Simulation summary

formula & space group & system & theory & softest optical mode frequency at q = 0 (negative if unstable) [1/cm] \\
\hline
rock-salt SnSe & Fm-3m & -3% uniaxial strain along [111] & PET-OMat-S (machine-learned potential) & -40.50 \\